{"compound": "tetragonal Y2Ni4AlSi3", "space_group": "P-4m2", "system": "+0.8% biaxial strain in the (001) plane", "method": "r²SCAN", "relative change in the (001) interplanar spacing [%]": -0.834}
{"compound": "tetragonal PtCoCu6", "space_group": "P4/mmm", "system": "+1.6% biaxial strain in the (001) plane", "method": "PBEsol", "relative change in the (001) interplanar spacing [%]": -2.526}
{"compound": "tetragonal ordered TlCd0.5Zn0.5F3", "space_group": "P4/mmm", "system": "-1.2% biaxial strain in the (001) plane", "method": "r²SCAN", "relative change in the (001) interplanar spacing [%]": 0.969}
{"compound": "monoclinic Ba3Ga4Ge2", "space_group": "C2/m", "system": "-0.75% biaxial strain in the (001) plane", "method": "r²SCAN", "relative change in the (001) interplanar spacing [%]": 0.353}
{"compound": "VIr2Zn", "space_group": "P4/mmm", "system": "-1% biaxial strain in the (001) plane", "method": "r²SCAN", "relative change in the (001) interplanar spacing [%]": 1.398}